DFT (r2SCAN) predicts that glassy Zr-Cu (30 at.% Cu, balance Zr) (remark: a learned potential made the glass) has a lattice vibrational entropy at 300 K of 4.64 k_B per atom and a zero-point energy of 25.2 meV atom⁻¹. r2SCAN+rVV10 predicts that amorphous Sn66W18Ge16 oxide (remark: a learned potential made the glass) has a lattice vibrational entropy at 300 K of 2.41 k_B per atom and a zero-point energy of 71.9 meV atom⁻¹. r2SCAN+rVV10 gives Ta0.6La0.24Al0.16O2.1 glass (remark: a learned potential made the glass) a lattice vibrational entropy at 300 K of 2.45 k_B per atom and a zero-point energy of 70.8 meV atom⁻¹. r2SCAN+rVV10 gives Si0.65Al0.18Ti0.11Zr0.06O1.91 glass (remark: a learned potential made the glass) a lattice vibrational entropy at 300 K of 1.80 k_B per atom and a zero-point energy of 97.0 meV atom⁻¹.